Simulation summary

[DFT (r2SCAN)] Ca₂Ni₃AuGe₄ in P4̄m2: energy above the convex hull = 66 meV atom⁻¹, cohesive energy (E_coh) = 4.21 eV per atom, D(EF) = 0.47 per eV per atom, band value of the electronic specific heat coefficient = 11.0 mJ/(mol K²), density = 7.26 g/cc, heat of formation with spin-orbit effects included = -0.509 eV per atom
[DFT (r2SCAN)] Rb₆Au₂O in P2₁/c: energy above the convex hull = 19 meV atom⁻¹, cohesive energy (E_coh) = 2.07 eV per atom, D(EF) = 0.51 per eV per atom, band value of the electronic specific heat coefficient = 10.80 mJ/(mol K²), density = 3.98 g/cc, heat of formation with spin-orbit effects included = -0.474 eV per atom
[DFT (r2SCAN)] Y₃VPd₁₂ in P4/mmm: energy above the convex hull = 7 meV atom⁻¹, cohesive energy (E_coh) = 4.86 eV per atom, D(EF) = 0.38 per eV per atom, band value of the electronic specific heat coefficient = 14.2 mJ/(mol K²), density = 10.03 g/cc
[DFT (r2SCAN)] BaAu₃Si₂ in C2/m: energy above the convex hull = 16 meV atom⁻¹, cohesive energy (E_coh) = 4.10 eV per atom, D(EF) = 0.24 per eV per atom, band value of the electronic specific heat coefficient = 3.36 mJ/(mol K²), density = 9.65 g/cc, heat of formation with spin-orbit effects included = -0.514 eV per atom
[DFT (r2SCAN)] TiRuPtAl in I-4m2: energy above the convex hull = 0.0 meV atom⁻¹, cohesive energy (E_coh) = 6.04 eV per atom, D(EF) = 0.24 per eV per atom, band value of the electronic specific heat coefficient = 2.28 mJ/(mol K²), density = 10.73 g/cc, heat of formation with spin-orbit effects included = -0.973 eV per atom
[DFT (r2SCAN)] Mg4PbSi in P4/mmm: energy above the convex hull = 24 meV atom⁻¹, cohesive energy (E_coh) = 2.55 eV per atom, D(EF) = 0.02 per eV per atom, band value of the electronic specific heat coefficient = 0.30 mJ/(mol K²), density = 3.87 g/cc, heat of formation with spin-orbit effects included = -0.174 eV per atom
[DFT (r2SCAN)] Ba₂Pt₄InSn₃ in P4̄m2: energy above the convex hull = 8 meV atom⁻¹, cohesive energy (E_coh) = 4.75 eV per atom, D(EF) = 0.58 per eV per atom, band value of the electronic specific heat coefficient = 13.6 mJ/(mol K²), density = 10.43 g/cc, heat of formation with spin-orbit effects included = -0.817 eV per atom
[DFT (r2SCAN)] Mg₄Co₇As₆ in Im3̄m: energy above the convex hull = 78 meV atom⁻¹, cohesive energy (E_coh) = 3.68 eV per atom, D(EF) = 0.26 per eV per atom, band value of the electronic specific heat coefficient = 10.4 mJ/(mol K²), density = 6.91 g/cc
[DFT (r2SCAN)] BaSn₄ in Cmcm: energy above the convex hull = 97 meV atom⁻¹, cohesive energy (E_coh) = 3.34 eV per atom, D(EF) = 0.49 per eV per atom, band value of the electronic specific heat coefficient = 5.75 mJ/(mol K²), density = 6.63 g/cc, heat of formation with spin-orbit effects included = -0.322 eV per atom
[DFT (r2SCAN)] Sc₄Mg₃Pt in P4/mmm: energy above the convex hull = 45 meV atom⁻¹, cohesive energy (E_coh) = 3.74 eV per atom, D(EF) = 0.65 per eV per atom, band value of the electronic specific heat coefficient = 12.32 mJ/(mol K²), density = 4.30 g/cc, heat of formation with spin-orbit effects included = -0.366 eV per atom
[DFT (r2SCAN)] YAg₂Al₂ in P4/nmm: energy above the convex hull = 53 meV atom⁻¹, cohesive energy (E_coh) = 3.75 eV per atom, D(EF) = 0.46 per eV per atom, band value of the electronic specific heat coefficient = 5.40 mJ/(mol K²), density = 6.02 g/cc
[DFT (r2SCAN)] Zr₂RhGa in P2₁/m: energy above the convex hull = 66 meV atom⁻¹, cohesive energy (E_coh) = 5.65 eV per atom, D(EF) = 0.83 per eV per atom, band value of the electronic specific heat coefficient = 7.80 mJ/(mol K²), density = 7.78 g/cc
[DFT (r2SCAN)] Hf₄GaGe₇ in I4̄m2: energy above the convex hull = 0.0 meV atom⁻¹, cohesive energy (E_coh) = 5.12 eV per atom, D(EF) = 0.23 per eV per atom, band value of the electronic specific heat coefficient = 6.6 mJ/(mol K²), density = 10.12 g/cc, heat of formation with spin-orbit effects included = -0.499 eV per atom
[DFT (r2SCAN)] Sr3Ir2Zn4 in C2/m: energy above the convex hull = 68 meV atom⁻¹, cohesive energy (E_coh) = 3.12 eV per atom, D(EF) = 0.43 per eV per atom, band value of the electronic specific heat coefficient = 9.09 mJ/(mol K²), density = 7.17 g/cc, heat of formation with spin-orbit effects included = -0.275 eV per atom
[DFT (r2SCAN)] FePd₃Au in C2/c: energy above the convex hull = 31 meV atom⁻¹, cohesive energy (E_coh) = 4.20 eV per atom, D(EF) = 0.58 per eV per atom, band value of the electronic specific heat coefficient = 6.80 mJ/(mol K²), density = 12.65 g/cc, heat of formation with spin-orbit effects included = -0.127 eV per atom
[DFT (r2SCAN)] Sr₅Ca₂ in C2/m: energy above the convex hull = 25 meV atom⁻¹, cohesive energy (E_coh) = 1.86 eV per atom, D(EF) = 0.90 per eV per atom, band value of the electronic specific heat coefficient = 14.84 mJ/(mol K²), density = 2.34 g/cc
[DFT (r2SCAN)] Sr₇Sn₃O₂ in Cmmm: energy above the convex hull = 99 meV atom⁻¹, cohesive energy (E_coh) = 3.78 eV per atom, D(EF) = 0.35 per eV per atom, band value of the electronic specific heat coefficient = 10.0 mJ/(mol K²), density = 4.88 g/cc, heat of formation with spin-orbit effects included = -1.450 eV per atom
[DFT (r2SCAN)] Cu₅Au₇Sn in Imm2: energy above the convex hull = 71 meV atom⁻¹, cohesive energy (E_coh) = 3.58 eV per atom, D(EF) = 0.28 per eV per atom, band value of the electronic specific heat coefficient = 8.5 mJ/(mol K²), density = 14.36 g/cc, heat of formation with spin-orbit effects included = 0.005 eV per atom
[DFT (r2SCAN)] LaAsS in Pnma: energy above the convex hull = 0.0 meV atom⁻¹, cohesive energy (E_coh) = 5.15 eV per atom, D(EF) = 0.002 per eV per atom, band value of the electronic specific heat coefficient = 0.015 mJ/(mol K²), density = 5.66 g/cc
[DFT (r2SCAN)] LaRuZn₂ in C2/c: energy above the convex hull = 28 meV atom⁻¹, cohesive energy (E_coh) = 3.63 eV per atom, D(EF) = 0.55 per eV per atom, band value of the electronic specific heat coefficient = 5.20 mJ/(mol K²), density = 7.85 g/cc
[DFT (r2SCAN)] MgPdSi in P21/c: energy above the convex hull = 17 meV atom⁻¹, cohesive energy (E_coh) = 4.04 eV per atom, D(EF) = 0.27 per eV per atom, band value of the electronic specific heat coefficient = 1.92 mJ/(mol K²), density = 5.36 g/cc
[DFT (r2SCAN)] V₂RhPd₆ in C2/m: energy above the convex hull = 41 meV atom⁻¹, cohesive energy (E_coh) = 4.62 eV per atom, D(EF) = 0.93 per eV per atom, band value of the electronic specific heat coefficient = 19.80 mJ/(mol K²), density = 10.79 g/cc
[DFT (r2SCAN)] Sr₂PdZn₃ in Pmm2: energy above the convex hull = 10 meV atom⁻¹, cohesive energy (E_coh) = 2.42 eV per atom, D(EF) = 0.56 per eV per atom, band value of the electronic specific heat coefficient = 7.92 mJ/(mol K²), density = 5.37 g/cc
[DFT (r2SCAN)] Fe₃Rh₄Ir in Pmma: energy above the convex hull = 78 meV atom⁻¹, cohesive energy (E_coh) = 5.47 eV per atom, D(EF) = 0.73 per eV per atom, band value of the electronic specific heat coefficient = 13.84 mJ/(mol K²), density = 11.99 g/cc, heat of formation with spin-orbit effects included = -0.109 eV per atom